DFT results

Compound, Space group, Case, Method, Remark, Result
BiN₁₁Ti₁₁, P4/nmm, (001) surface, DFT-r2SCAN, -, surface energy γ 0.07 J m-2
AlAsRu₂, P4/mmm, -, DFT-r2SCAN, -, interband ε2 at 0.5 eV 27; interband ε2 at 0.75 eV 12; interband ε2 at 1 eV 8.6; interband ε2 at 1.25 eV 11; interband ε2 at 1.5 eV 15; interband ε2 at 2 eV 20
film of Th₂N₂Te(101) on Li₂S(111), -, -, r²SCAN+rVV10 with HSE06 band edges, -, VBM of Th₂N₂Te relative to Li₂S 1.98 eV; CBM of Th₂N₂Te relative to Li₂S -0.30 eV
La0.5Bi0.5Ga0.75In0.25O3/LaGaO3 on La0.5Bi0.5Ga0.75In0.25O3(001), -, -, a dielectric-dependent hybrid+SOC, this method failed a lab check: barrier for electrons, CBM of LaGaO₃ relative to La₀.₅Bi₀.₅Ga₀.₇₅In₀.₂₅O₃ 0.917 eV